Computed values

Calculations on hcp lanthanum (No. 194) with r²SCAN yield a volume of the unit cell of 76.59 Å³, a number of atoms in the cell of 2 and a volume per atom of 38.30 Å³.
With GGA-PBE, we obtain for WMo2Si6 (C222) a volume of the unit cell of 244.7 Å³, a number of formula units Z of 2 and a volume per atom of 13.60 Å³.
With r²SCAN, we obtain for Ti3VGa2N2 (No. 156) a volume of the unit cell of 100.8 Å³ and a number of formula units Z of 1.
With r²SCAN, we obtain for Y4Pd15Bi (No. 123) a volume of the unit cell (20 atoms) of 344.0 Å³.
Calculations on ZrCoGeO (No. 129) with r²SCAN yield a volume of the unit cell of 106.6 Å³, a number of formula units Z of 2 and a volume per atom of 13.33 Å³.
Calculations on CsRb2Bi (No. 225) with HSE yield a volume of the unit cell of 758.2 Å³, a number of formula units Z of 4 and a volume per atom of 47.39 Å³.
Calculations on Ni3Sn-type lanthanum trialuminide with r²SCAN yield a volume of the unit cell (Z = 2) of 179.3 Å³.
With r²SCAN, we obtain for NaMgAs (P4/nmm) a volume of the unit cell of 136.6 Å³ and a number of atoms in the cell of 6.